First-principles data

When Au3GaBi2 [I4/mmm, tetragonal] is calculated with GGA-PBEsol, the volume of the conventional unit cell is 277.6 Å³ and the number of atoms in the cell is 12.